Simulation summary

compound; symmetry; system; theory; remark; result
chalcopyrite silver gallium sulfide; I-42d, tetragonal; Ag_{i}; HSE06 hybrid DFT; -; "(1+/0) CTL above the VBM 2.25 eV; donor ionization energy (1+/0) 0.03 eV"
Ca8Zn2P; C2/m; -; r2SCAN meta-GGA; -; "Drude plasma energy ħΩ_p 2.26 eV; √⟨v_F²⟩ 3.26 ×10⁵ m/s; resistivity–mean free path product (ρλ) 34.7 ×10⁻¹⁶ Ω m²; minimum plasma energy ħω_p 1.68 eV; maximum Drude plasma frequency 2.58 eV; ρ0λ along the best axis 27.9 ×10⁻¹⁶ Ω m²"
La10Ga3Ge3; P-62m; -; r2SCAN meta-GGA; -; electronic DOS at the Fermi energy 0.61 per eV per atom
AgAsO4; C2/c, monoclinic; -; r2SCAN meta-GGA; -; "electron mass 5° off the [10−1] direction 3.1 mₑ; electron effective mass along [010] 4.7 mₑ; electron mass 2° off the [101] direction 5.8 mₑ"
Ga2GeSe; I-42d, tetragonal; Si_{Ga}, in the growth regime where the defect forms most readily; r2SCAN with HSE06 band edges; -; defect formation energy E^f for a mid-gap Fermi level 0.93 eV
HfTa2Fe3; P4/mmm, tetragonal; -; HSE06 hybrid DFT; -; theoretical band gap 0.00 eV
Mg4La4BiSb3O2; Amm2, orthorhombic; -; r2SCAN+D3(BJ)-ATM; -; theoretical band gap 0.00 eV
RaEuSi4N7; P6_3mc, hexagonal; -; r2SCAN meta-GGA; -; magnetic moment at the Eu site 6.00 μB
NaGaPH; P3m1; -; DFT-LDA; -; hole effective mass (harmonic mean over directions) 0.294 mₑ
NiAuIn2; P-3m1; -; r2SCAN meta-GGA; -; "absolute value of eQV_zz/h at the indium nucleus 216 MHz; highest-frequency In NQR line 36.0 MHz"
CaAgRhH6; F-43m, cubic; uniaxial strain ε = -0.75% along [001]; HSE06+BSE; -; n_BSE(589 nm) 2.479
Ca(NH3BH3)2(BH4)2; Aea2, orthorhombic; -; r2SCAN+rVV10; -; "hole effective mass along a 2.1 mₑ; b-axis hole mass mh,b 4.9 mₑ; effective mass of holes in the c direction 6.7 mₑ"
KSmF4; Pnma, orthorhombic; (1 0 1) surface plane, F termination above a half-occupied layer of F, K, a half-occupied layer of F and Sm, from the bulk band edges; r2SCAN meta-GGA; 4f levels left out; CBM depth below vacuum 0.02 eV
PbZr0.25Sn0.75O3/BaHf0.75Ti0.25O3 on BaHf0.75Ti0.25O3(001); -; -; a dielectric-dependent hybrid + spin-orbit coupling; this method failed a lab check: barrier for electrons; conduction band offset (second layer relative to the first layer) 0.223 eV
CoV2O4; I41/amd; -; r2SCAN+U; -; theoretical band gap 1.16 eV
KBaVO4; Pnma, orthorhombic; -; r2SCAN meta-GGA; elastically unstable; "C11 90.6 GPa; C12 33.6 GPa; C13 38.2 GPa; C22 82.2 GPa; C23 32.3 GPa; C33 92.3 GPa"
RbKZrBr6; P-31c; -; r2SCAN+rVV10; -; "E_above_hull 67 meV/atom; cohesive energy of the solid 3.62 eV/atom; ρ 3.37 g/cm3"
MgHfPt2Sb2; I-42d; electrons; r2SCAN + spin-orbit coupling; The undoped crystal's own electrons and holes change the coefficient by 10 μV/K or more up to 10¹⁸ per cm³ at 300 K, up to 10¹⁹ at 600 K and up to 10²⁰ at 900 K, and the second set's often at heavier doping and lower temperature too. Those values, of which some even have their sign reversed, hang on the gap, and on giving electrons and holes the same relaxation time. HSE06 gives these bands a gap of 0.07 eV; "(S²σ/τ)_max at room temperature subject to abs(S) ≥ 100 μV/K 1.0 ×10¹⁰ W/(m K² s); (S²σ/τ)_max at T = 600 K subject to abs(S) ≥ 100 μV/K 4.2 ×10¹⁰ W/(m K² s)"
TaNb2Ru5; Pbam, orthorhombic; -; r2SCAN meta-GGA; -; "C11 448 GPa; C12 173 GPa; C13 199 GPa; C22 429 GPa; C23 191 GPa; C33 383 GPa"
C8H6N4O2; P21/c; -; r2SCAN+rVV10; -; "average C Bader charge 0.38 e; average H Bader charge 0.21 e; average O Bader charge -1.24 e; average N Bader charge -0.46 e"
Be2MnBr6; Ibam, orthorhombic; -; r2SCAN+U+rVV10; -; VB1–VB2 splitting in the spin channel of the VBM 0.00 eV
ZnWN2; P6_3/mmc, hexagonal; -; r2SCAN meta-GGA; -; "ρ 11.71 g/cm3; E_compound − E_competing phases 35 meV/atom; cohesive energy of the solid 5.17 eV/atom"
Ba2PtAu; P2_1/m, monoclinic; -; r2SCAN meta-GGA; -; C46 -1.8 GPa
β-K2Hg3Ge2S8; -; electrons in the conduction band; HSE06 + spin-orbit coupling; -; "(PF/τ)_max (300 K) 2.8 ×10¹⁰ W/(m K² s); (PF/τ)_max (600 K) 7.5 ×10¹⁰ W/(m K² s); (PF/τ)_max (900 K) 13 ×10¹⁰ W/(m K² s)"